Simulation summary

According to r2SCAN, orthorhombic SrMg₂Zn₆ (space group Immm, orthorhombic) has a shear modulus of 18.1 GPa, a Young's modulus of 47.3 GPa, a Poisson ratio of 0.31, a density of 4.80 g/cm³, a hydrostatic bulk modulus of 32.7 GPa and a universal anisotropy index of 5.9. At the HSE06 + spin-orbit coupling level, electrons as charge carriers in rhombohedral ordered Ba₀.₅Sr₀.₅Te (space group R-3m, rhombohedral) shows a highest power factor over relaxation time (300 K) of 10 ×10¹⁰ W/(m K² s), a highest power factor over relaxation time (600 K) of 28 ×10¹⁰ W/(m K² s) and a highest power factor over relaxation time (900 K) of 50 ×10¹⁰ W/(m K² s). According to r²SCAN+U+rVV10, triclinic NaCu₂ZrCl₈ (space group P-1, triclinic) has a Curie Weiss temperature of 387 K. According to B3LYP, NdScO3 (space group Pnma) has a formation energy of -3.81 eV/atom.